Simulation summary

Task: estimate the PET-OMat-S (machine-learned potential) result for Ga$_3$In$_5$Te$_8$ [C2].
Answer: cell volume V 1035 Å³, number of formula units Z 2 and volume per atom 32.35 Å³